[r2SCAN] Mo₂O₉SrTe (P2₁): magnetic moment = 0.00 μB/formula unit
[PBEsol] AgCrTe₂ (P-3m1) (remark: another spin order may be lower): total magnetic moment = 3.09 μB per formula unit
[r2SCAN] BrN₂Sr₂ (C2/c): magnetic moment = 0.00 μB/formula unit
[r2SCAN] Na2CaCu2As2 (Pm): net moment = 0.00 μB/formula unit
[r2SCAN] MgSn₂Y₃ (P-4m2): net magnetic moment = 2.23 μB/formula unit
[r2SCAN] CoNi₄ (Immm) (remark: another spin order may be lower): total magnetic moment = 4.74 μB per formula unit
[r2SCAN+rVV10] Hg₃O₆V₂ (P-1): net magnetic moment = 0.00 μB per formula unit
[r2SCAN] F₆GaNi (R-3) (remark: other calculations of this phase find no net moment): magnetic moment = 3.00 μB per formula unit